First-principles data

- Co2N (dicobalt nitride) (No. 58), isolated As solute atom: r2SCAN solution energy of As 1.90 eV, As solution enthalpy at saturation 2.31 eV, ΔV per As atom 15.5 Å^3